First-principles data

| Crystal | Space group | System | Theory | Wavenumber of the lowest-lying optical phonon at the Brillouin zone centre (negative if imaginary) [cm⁻¹] |
|---|---|---|---|---|
| PdCu4 | I4/m | +1.5% uniaxial strain along [001] | MEAM (force field) | 155.0 |